First-principles data

| crystal | space group | case | functional | result |
|---|---|---|---|---|
| C24H15F6O8SbS8 | P-1 | - | SevenNet-l3i5+D3(BJ) (machine-learned potential) | bulk modulus K 12 GPa |
| ordered Mg0.5Cd0.5S | No. 33 | P on the S site (PS) | the study of a defect (r²SCAN+rVV10, against HSE06's band edges) | ΔEf of the defect at midgap under optimal growth conditions for its formation 1.68 eV |
| B2C2Tb | No. 127 | - | r2SCAN meta-GGA | reflectance (λ = 450 nm) 20 %; reflectance (λ = 550 nm) 21 %; reflectance (λ = 633 nm) 44 %; reflectance (λ = 650 nm) 46 % |
| C6H10INO2 | No. 2 | at 2 GPa | HSE06+D3(BJ) | calculated VBM–CBM gap 4.99 eV |
| P2ScY2 | No. 127 | - | r2SCAN meta-GGA | bulk resistivity times mean free path along the axis where the product is largest 21.1 ×10⁻¹⁶ Ω m² |
| Co2NiPt | No. 123 | -0.8% biaxial strain in the (001) plane | OFR2 | density of states N(E) averaged over approximately EF ± 0.2 eV 0.842 states/eV per atom; average electron speed at the Fermi level 3.745 10⁵ m/s; spin polarisation of the electronic states near the Fermi level -58.73 %; highest spin magnetic moment among all atomic sites 1.821 Bohr magnetons |
| Pt (100) grown on monoclinic Al2O3 (100) | - | - | r²SCAN+rVV10 | minimum interfacial distance 2.45 Å; interface dipole Δ 1.42 eV |
| Cs2MnO12W3 | No. 166 | - | r²SCAN+U | magnetic moment per atom 0.17 Bohr magnetons per atom |